Calculated properties

Compound; Space group; System; Theory; Remark; Result; experiment
Cr3Se2S2; C2/m; -; r²SCAN + spin-orbit coupling; -; μ₀M_spin 0.90 T; -
Ni4Zn3Al; P4/mmm; -; DFT-r2SCAN; -; "Drude plasma frequency 5.93 eV; r.m.s. Fermi speed 6.44 ×10⁵ m/s; product of electrical resistivity ρ and carrier mean free path λ 10.1 ×10⁻¹⁶ Ω m²; lowest plasma frequency ωp 5.00 eV; ħω_p (max) 7.47 eV; product of resistivity and electron mean free path along the most favourable axis 7.48 ×10⁻¹⁶ Ω m²"; -
MnCo2Ga3; P4/mmm; -3.6% biaxial strain in the (110) plane; r²SCAN+rVV10; -; total magnetic moment per atom 0.42 μB/atom; -
Mg2FePtO6; R3; -; r²SCAN+U; -; "⟨q_Bader⟩(Mg) 1.76 e; ⟨q_Bader⟩(Fe) 1.94 e; ⟨q_Bader⟩(Pt) 1.74 e; ⟨q_Bader⟩(O) -1.20 e"; -
Au2Ti7N6; P-3m1; -; DFT-PBEsol; -; cell volume per atom 10.8 Å³/atom; -
Y2NpO6; Immm; -; DFT-r2SCAN; -; Np local moment 1.07 Bohr magnetons; -
TbN; Fm-3m; -; DFT-r2SCAN; -; "⟨q_Bader⟩(Tb) 1.88 e; ⟨q_Bader⟩(N) -1.88 e"; -
Ni2Mn3Sb(PO4)6; P1; -; r²SCAN+U; -; "n(Ni 3d) per atom summed over filled states 8.2; band center ε_3d − E_VBM of occupied Ni states -3.94 eV; n(Mn 3d) per atom summed over filled states 4.8; band center ε_3d − E_VBM of occupied Mn states -3.89 eV; n(Sb 5s) per atom summed over filled states 0.7; band center ε_5s − E_VBM of occupied Sb states -11.44 eV"; -
V3Ir2Pt; P4/mmm; -; DFT-r2SCAN; -; D(EF) 0.87 per eV per atom; -
TbBi2O4Br; P4/mmm; -; DFT-r2SCAN; 4f levels left out; "computed direct band gap 2.23 eV; computed Eg^SOC 1.61 eV; computed minimum direct band gap with spin-orbit coupling 2.07 eV"; -
C2/m Al2O3(100) on Fm-3m HgF2(110); -; -; r²SCAN+rVV10 with HSE06 band edges; -; "valence-band edge of Al2O3 above that of HgF2 0.76 eV; conduction-band edge of Al2O3 above that of HgF2 4.92 eV"; -
NbNi2Pt2; C2/c; -; DFT-r2SCAN; -; "real relative permittivity (n² − k²) at 633 nm 2.6; optical dielectric constant (imaginary part, 633 nm) 36"; -
ordered Cu3Ga0.75Al0.25; P4/mmm; -; DFT-r2SCAN; -; "Cu 3d partial density of states at the Fermi level per eV per Cu atom 0.094; Ga 4s partial density of states at the Fermi level per eV per Ga atom 0.068; Ga 4p partial density of states at the Fermi level per eV per Ga atom 0.47; Al 3p partial density of states at the Fermi level per eV per Al atom 0.45"; -
Ag3RuCl8; C222; -; r²SCAN+rVV10; -; "EFG tensor eigenvalue Vzz for Ru -10.3 ×10²¹ V/m²; asymmetry parameter of the electric field gradient at Ru 0.98; magnitude of e²qQ/h at the Ru site 115 MHz; maximum ruthenium nuclear quadrupole resonance (NQR) frequency 30.5 MHz"; -
layered double perovskite Cs4CdSb2Cl12; -; -; r²SCAN+rVV10; -; "effective mass of holes in the a–b plane 1.3 m_0; mh* (∥ c) 1.6 m_0"; -
calcium selenate (CaSeO4); Cmce; (010) surface plane, O termination above CaSeO2, from the bulk band edges; DFT-r2SCAN; -; VBM depth below vacuum 8.28 eV; -
sodium thioantimonite (Na3SbS3); P2_13; -; DFT-HSE06; -; computed band gap 3.22 eV; -
Ca2AlTaO6; C2/m; -; DFT-r2SCAN; -; bandgap (r2SCAN, SOC not included) 4.45 eV; -
InSe2; C2/m; (11-2) surface plane, 2 Se termination above In; r²SCAN+rVV10; -; directionally averaged tensile surface stress 0.6 N/m; -
As2O2Cl6; P2_1/c; -; r²SCAN+rVV10; -; "elastic modulus c44 9.8 GPa; elastic modulus c55 6.6 GPa; elastic modulus c66 6.8 GPa; elastic modulus c15 2.6 GPa; elastic modulus c25 -1.0 GPa; elastic modulus c35 0.4 GPa"; -
Ba2Cu3Si5; Ibam; -; DFT-r2SCAN; -; "mean Bader atomic volume of barium 23.5 Å³; mean Bader atomic volume of copper 15.7 Å³; mean Bader atomic volume of silicon 19.2 Å³"; -
C15H12N2O3; P2_1; -; r²SCAN+rVV10; -; "band gap pressure coefficient -54.8 meV/GPa; computed hydrostatic deformation potential of the gap (dE_g/dlnV) 0.60 eV; computed derivative of the smallest direct gap with respect to ln V 0.57 eV; bulk modulus 10.9 GPa"; -
copper aluminum ditelluride (CuAlTe2); I-42d; gap: HSE06, wavelength: 1550, thickness: 500; r²SCAN with independent particles and HSE06's gap, at long wavelengths; -; "n(0) (IPA) 2.812; static birefringence Δn (IPA) 0.014"; refractive index 3.3 (chalcopyrite)
C6H4CuN6O4; C2/m; -; r²SCAN+rVV10; -; electron effective mass along the b axis 40 m_0; -
C12H18Co3N4O18; P-1; -; r²SCAN+U+rVV10; -; "⟨q_Bader⟩(N) -1.31 e; ⟨q_Bader⟩(H) 0.59 e; ⟨q_Bader⟩(Co) 1.46 e; ⟨q_Bader⟩(C) 1.09 e; ⟨q_Bader⟩(O) -1.26 e"; -
CaSc5S6; C2/m; -; DFT-r2SCAN; -; "Ca 3d partial density of states at the Fermi level per eV per Ca atom 0.23; Sc 3d partial density of states at the Fermi level per eV per Sc atom 0.88; S 3p partial density of states at the Fermi level per eV per S atom 0.058"; -
Tl3Pa2PuTe6; C2/m; -; r²SCAN+rVV10; -; "n(Pu 6d) per atom summed over filled states 2.0; n(Pu 5f) per atom summed over filled states 5.6; band center ε_5f − E_VBM of occupied Pu states -0.80 eV; n(Te 5s) per atom summed over filled states 1.6; band center ε_5s − E_VBM of occupied Te states -11.68 eV; n(Te 5p) per atom summed over filled states 4.3"; -
Ca5Zn6; Cmmm; -; DFT-r2SCAN; -; "free-carrier plasma energy without interband screening 4.50 eV; lowest of the three principal unscreened plasma energies 3.13 eV; lowest-energy plasmon 10.93 eV; plasmonic FOM (−Re ε/Im ε) at 633 nm 1.6; fraction of incident sunlight absorbed by an opaque specimen 25 %; daylight transmittance of a 10 nm film 44 %"; -
AgP15; P-1; holes in the valence band; HSE06 + spin-orbit coupling; -; "Seebeck coefficient at 300 K and a carrier concentration of 1e+18 cm⁻³ 570 μV K⁻¹; Seebeck coefficient at 300 K and a carrier concentration of 1e+19 cm⁻³ 374 μV K⁻¹; Seebeck coefficient at 300 K and a carrier concentration of 1e+20 cm⁻³ 192 μV K⁻¹; Seebeck coefficient at 300 K and a carrier concentration of 1e+21 cm⁻³ 40 μV K⁻¹"; -
nitrogen (N); C2/c; at 6 GPa; r²SCAN+D3(BJ); -; hole effective mass (harmonic mean over directions) 2.944 m_0; -
La2Rh3IrAs4; P-4m2; Ir-193 Moessbauer spectrometry; DFT-r2SCAN; -; chemical isomer shift of Ir relative to iridium metal -1.00 mm/s; -
ScHf2TiN4; P2/m; -; DFT-r2SCAN; -; D(EF) 0.30 per eV per atom; -